DFT results

half-Heusler DyNiSb, Mössbauer signal from 121Sb nuclei by DFT-r2SCAN -> δ(Sb) relative to InSb 2.16 mm/s, nuclear quadrupole coupling constant of antimony 0.00 mm/s
monoclinic NaSbS2 in C2/c, Mössbauer signal from 121Sb nuclei by DFT-r2SCAN -> δ(Sb) relative to InSb -4.98 mm/s, nuclear quadrupole coupling constant of antimony 10.72 mm/s, EFG V_zz (Sb) -24.5 ×10²¹ V/m², asymmetry parameter of the electric field gradient at Sb 0.80
Cs2Sb2OF10 in P2/c, Mössbauer signal from 121Sb nuclei by DFT-r2SCAN -> δ(Sb) relative to InSb 9.69 mm/s, nuclear quadrupole coupling constant of antimony 2.73 mm/s, EFG V_zz (Sb) -6.23 ×10²¹ V/m², asymmetry parameter of the electric field gradient at Sb 0.48
ordered K2NaSb0.5As0.5 in P-6m2, Mössbauer signal from 121Sb nuclei by r2SCAN+rVV10 -> δ(Sb) relative to InSb 1.25 mm/s, nuclear quadrupole coupling constant of antimony -1.45 mm/s, EFG V_zz (Sb) 3.30 ×10²¹ V/m², asymmetry parameter of the electric field gradient at Sb 0.00
Bi3Mg2Sb3O14 in R-3m, Mössbauer signal from 121Sb nuclei by DFT-r2SCAN -> δ(Sb) relative to InSb 8.19 mm/s, nuclear quadrupole coupling constant of antimony 5.95 mm/s, EFG V_zz (Sb) -13.6 ×10²¹ V/m², asymmetry parameter of the electric field gradient at Sb 0.17
Y4SnSbN in Cmcm, Mössbauer signal from 121Sb nuclei by r2SCAN+rVV10 -> δ(Sb) relative to InSb 1.87 mm/s, nuclear quadrupole coupling constant of antimony 2.01 mm/s, EFG V_zz (Sb) -4.60 ×10²¹ V/m², asymmetry parameter of the electric field gradient at Sb 0.11
LaRh2SbAs in P4/nmm, 121Sb Mössbauer spectrum by DFT-r2SCAN -> δ(Sb) relative to InSb 2.04 mm/s, nuclear quadrupole coupling constant of antimony 0.51 mm/s, EFG V_zz (Sb) -1.17 ×10²¹ V/m², asymmetry parameter of the electric field gradient at Sb 0.00
Zr10AlSnSb4 in I422, 121Sb Mössbauer spectrum by DFT-r2SCAN -> δ(Sb) relative to InSb 2.23 mm/s, nuclear quadrupole coupling constant of antimony -5.38 mm/s, EFG V_zz (Sb) 12.3 ×10²¹ V/m², asymmetry parameter of the electric field gradient at Sb 0.82
Sc5Zn2Sb in I4/mcm, Mössbauer signal from 121Sb nuclei by DFT-r2SCAN -> δ(Sb) relative to InSb 1.88 mm/s, nuclear quadrupole coupling constant of antimony 2.18 mm/s, EFG V_zz (Sb) -4.97 ×10²¹ V/m², asymmetry parameter of the electric field gradient at Sb 0.00
Pt2Sb in Aea2, Mössbauer signal from 121Sb nuclei by DFT-r2SCAN -> δ(Sb) relative to InSb 0.21 mm/s, nuclear quadrupole coupling constant of antimony -4.18 mm/s, EFG V_zz (Sb) 9.54 ×10²¹ V/m², asymmetry parameter of the electric field gradient at Sb 0.71